Simulation summary

Q: What does r²SCAN give for orthorhombic AlCu2CaSr (space group Imm2, no. 44)?
A: The unit cell volume is 228.7 Å³ and the number of atoms in the cell is 10.

Q: What does GFN1-xTB (tight binding) give for trigonal ordered Ge0.75Si0.25 (space group P3m1, no. 156)?
A: The unit cell volume is 94.89 Å³ and the number of atoms in the cell is 4.

Task: estimate the r²SCAN result for tetragonal Sn3Si7 (space group I-4m2, no. 119).
Answer: unit cell volume 480.4 Å³, number of formula units Z 2 and volume per atom 24.02 Å³

Task: estimate the r²SCAN result for orthorhombic Mg3Sr2 (space group Cmce, no. 64).
Answer: unit cell volume (Z = 4) 714.2 Å³

Task: estimate the r²SCAN result for triclinic CuTb2Ge4O12 (space group P-1, no. 2).
Answer: unit cell volume 252.3 Å³ and number of formula units Z 1

Q: What does r²SCAN give for hexagonal Cu6PdGe (space group P-6m2, no. 187)?
A: The unit cell volume (Z = 1) is 98.80 Å³ and the volume per atom is 12.35 Å³.

Task: estimate the OFR2 result for AgCu2Cl4 (space group I-4).
Answer: unit cell volume 308.8 Å³ and number of atoms in the cell 14

Task: estimate the HSE06 result for HgGa2SeTe3 (space group P1).
Answer: unit cell volume (Z = 1) 218.2 Å³

Q: What does PBEsol give for B1 SrTe?
A: The unit cell volume (8 atoms) is 289.4 Å³.

Q: What does HSE06 give for Sc3GaN4 (space group P-43m)?
A: The unit cell volume is 109.6 Å³, the number of formula units Z is 1 and the volume per atom is 13.70 Å³.

Task: estimate the PBEsol result for tetragonal CdSnTe2 (space group P4/mmm, no. 123).
Answer: unit cell volume (Z = 1) 115.6 Å³

Task: estimate the r2SCAN+rVV10 result for triclinic C12H16O5 (space group P-1, no. 2).
Answer: unit cell volume 565.0 Å³ and number of formula units Z 2

Q: What does HSEsol give for tetragonal ScLaS2 (space group P4/mmm, no. 123)?
A: The unit cell volume (Z = 1) is 85.50 Å³.

Task: estimate the r²SCAN result for orthorhombic Co2USi2 (space group Fmmm, no. 69) (remark: doubtful).
Answer: unit cell volume 293.4 Å³ and number of formula units Z 4

Task: estimate the r²SCAN result for BaFeSO6 (space group P312).
Answer: unit cell volume (Z = 1) 112.9 Å³

Q: What does HSE06 give for tetragonal CdPb6Se7 (space group I4/mmm, no. 139)?
A: The unit cell volume (28 atoms) is 803.1 Å³ and the volume per atom is 28.68 Å³.